r2SCAN+rVV10 predicts that C₆H₆CuIN₂O in P2₁/c has a Cu 3d PDOS per atom integrated over occupied states of 9.8, a barycentre of the filled part of the Cu 3d band referenced to the valence band edge E_v of -1.57 eV, a C 2p PDOS per atom integrated over occupied states of 2.5, a barycentre of the filled part of the C 2p band referenced to the valence band edge E_v of -6.82 eV, an O 2p PDOS per atom integrated over occupied states of 4.4 and a barycentre of the filled part of the O 2p band referenced to the valence band edge E_v of -6.43 eV.

r2SCAN predicts that a (010) slab of tantalum molybdenum nickel boride TaMoNiB₂ in Imm2 (no spin) has a work function of 5.18 eV.

r2SCAN gives scheelite-type CaSeO₄ a calculated smallest direct gap of 4.51 eV.

HSE06 predicts that a (11-20) slab of magnesium yttrium copper germanide Mg₂YCu₂Ge₂ in R-3m (10.5 Å film) (remark: doubtful) has a work function of 3.99 eV.